Computed values

TiO2(B) [C2/m]
functional: r2SCAN+U
computed band gap: 3.35 eV
observed: band gap 3.0 eV (TiO2 (B), n-type)

orthorhombic K3Pt10Ge6 [Immm]
functional: r2SCAN
density: 10.63 g/cm³
energy above competing phases: 40 meV/atom
cohesive energy: 4.75 eV/atom
states at Fermi level: 0.36 per eV per atom

hexagonal ThGeSi [P-6m2]
functional: r2SCAN
density: 8.53 g/cm³
energy above competing phases: 98 meV/atom
cohesive energy: 5.38 eV/atom
states at Fermi level: 0.44 per eV per atom

BaSb [P63/mmc]
functional: r2SCAN+rVV10
density: 5.05 g/cm³
energy above competing phases: 22 meV/atom
cohesive energy: 3.71 eV/atom

trigonal Rb2PtGe2 [P-3m1]
functional: SevenNet-l3i5+D3(BJ) (machine-learned potential)
volume: 40.3 Å³ per atom

orthorhombic CoVSi2 [Pmmm]
functional: PET-OMat-S (machine-learned potential)
lowest optical phonon at the zone centre (negative if imaginary): 134.4 cm⁻¹

tetragonal ordered Cd0.5Zn0.5S [P-4m2]
functional: PET-MAD-S 1.6 (machine-learned potential)
volume: 22.3 Å³ per atom

rhombohedral Ni3P [R3]
functional: PBEsol
lowest plasma frequency of any direction: 2.18 eV
highest plasma frequency of any direction: 2.32 eV
root-mean-square Fermi velocity: 1.89 10⁵ m/s
resistivity times mean free path: 19.3 10⁻¹⁶ Ω m²
resistivity times mean free path, along the best axis: 18.9 10⁻¹⁶ Ω m²
resistivity times mean free path, along the worst axis: 20.1 10⁻¹⁶ Ω m²